{"formula": "wurtzite-kesterite ZnAg₂SiS₄", "case": "free carriers (electrons)", "xc": "HSE06 + SOC", "maximum PF/τ at 300 K [×10¹⁰ W/(m K² s)]": 2.0, "maximum PF/τ at 600 K [×10¹⁰ W/(m K² s)]": 5.4, "maximum PF/τ at 900 K [×10¹⁰ W/(m K² s)]": 9.5}